Computed values

orthorhombic NbMo in Cmmm was studied in MACE-MPA-0 (machine-learned potential), where its cell volume V equals 67.14 Å³ and its number of formula units Z equals 2. Within GGA-PBEsol, cubic K₂MgZnF₆ in Fm3̄m is found to have a cell volume V of 520.4 Å³ and a number of atoms in the cell of 40. Within PET-OMAD-S+D3(BJ) (machine-learned potential), BeTe in F-43m is found to have a cell volume V (8 atoms) of 170.4 Å³ and a volume per atom of 21.30 Å³. perovskite CdHfO₃ was studied in PET-OMat-S (machine-learned potential), where its cell volume V equals 254.9 Å³ and its number of atoms in the cell equals 20. Within r2SCANh, monoclinic CdS₂O₇ in C2 is found to have a cell volume V of 278.2 Å³ and a number of atoms in the cell of 20. trigonal CSi₂ in P3m1 was studied in MACE-MPA-0 (machine-learned potential), where its cell volume V (12 atoms) equals 148.3 Å³. Within rev-vdW-DF2, tetragonal NiInSi in I4mm is found to have a cell volume V of 97.51 Å³ and a number of formula units Z of 2. Within DFT-LDA, trigonal HfZrSiN₃ in P3m1 is found to have a cell volume V (6 atoms) of 60.26 Å³ and a volume per atom of 10.04 Å³. Within HSE, rhombohedral SrAgZnGa in R3m is found to have a cell volume V (hexagonal axes, 12 atoms) of 294.1 Å³. Within BEEF-vdW, orthorhombic Mn₂NiSn₃ in Cmmm is found to have a cell volume V (Z = 2) of 226.8 Å³. orthorhombic NaO in Immm was studied in DFT-LDA, where its cell volume V (8 atoms) equals 98.56 Å³. In2GaScO6 in P1 was studied in MACE-MPA-0 (machine-learned potential), where its cell volume V equals 134.1 Å³ and its number of formula units Z equals 1. rhombohedral SrSn₂As₂ in R3̄m was studied in revPBE+D3(BJ), where its cell volume V (hexagonal axes) equals 401.6 Å³ and its number of atoms in the cell equals 15. Within PET-OMat-S (machine-learned potential), orthorhombic NaK₃H₄ in Pmmm is found to have a cell volume V of 167.1 Å³ and a number of formula units Z of 1. Within GGA-PBE, monoclinic Pb₅SnS₄Se₂ in C2/m is found to have a cell volume V of 665.4 Å³ and a number of formula units Z of 2. Within r²SCAN, AgInSn2 in P-6m2 is found to have a cell volume V of 208.3 Å³ and a number of formula units Z of 2. monoclinic InAl₃AsPSb₂ in Cm was studied in SCAN+rVV10, where its cell volume V equals 420.9 Å³ and its number of atoms in the cell equals 16. trigonal TiO₂ in P321 was studied in GGA-PBEsol, where its cell volume V equals 273.8 Å³ and its number of atoms in the cell equals 27. Cs3NbAl2C3 in P-62m was studied in PET-OMat-S (machine-learned potential), where its cell volume V equals 204.6 Å³ and its number of atoms in the cell equals 9. trigonal HfMoS₃Te in P3m1 was studied in PBE+D3(BJ), where its cell volume V (Z = 1) equals 122.3 Å³. Ba7U7O24 in P1 was studied in r2SCAN+U, where its cell volume V equals 664.2 Å³ and its number of formula units Z equals 1. Within r2SCAN+D4, ZrOSe in P3m1 is found to have a cell volume V (Z = 1) of 54.57 Å³. trigonal Ru₂CoAl₃ in P3̄m1 was studied in r²SCAN, where its cell volume V (Z = 1) equals 76.02 Å³. hexagonal Li₃Ni₂Al₃ in P6̄2m was studied in r²SCAN, where its cell volume V (Z = 1) equals 109.6 Å³. Within r²SCAN, hexagonal ZnBe₃Te₄ in P6₃mc is found to have a cell volume V of 385.0 Å³ and a number of atoms in the cell of 16. monoclinic CsGeClF₂ in P2₁/m was studied in r2SCAN+rVV10, where its cell volume V equals 249.8 Å³ and its number of formula units Z equals 2. orthorhombic Ba₂Au₃P in Pmm2 was studied in r²SCAN, where its cell volume V (Z = 1) equals 163.6 Å³ and its volume per atom equals 27.27 Å³. monoclinic ordered Si₀.₅Ge₀.₅ in Cm was studied in r²SCAN, where its cell volume V equals 256.3 Å³, its number of atoms in the cell equals 12 and its volume per atom equals 21.36 Å³. orthorhombic CrVO₄ in Imma was studied in r2SCAN+U, where its cell volume V (Z = 4) equals 242.6 Å³. tetragonal ScZrNi₂ in P4/mmm was studied in GGA-PBEsol, where its cell volume V equals 62.76 Å³ and its number of formula units Z equals 1. tetragonal LiAgGa₂Te₄ in I4̄ was studied in GGA-PBEsol, where its cell volume V equals 472.3 Å³ and its number of formula units Z equals 2. Within r²SCAN, cubic Hf₃InB in Pm3̄m is found to have a cell volume V (5 atoms) of 96.33 Å³.